First-principles data

formula	space group	case	functional	result
MnRuSb	P4/nmm	-	r²SCAN	volume 18.4 Å³ per atom
Zn₂SSe	P-4m2	+1.6% biaxial strain parallel to (110)	GGA-PBEsol	calculated smallest direct gap 1.240 eV